Within HSE06+SOC, AuP [Imma] is found to have an undoped electrical conductivity over relaxation time at 900 K of 0.012 ×10¹⁸ per Ω m s.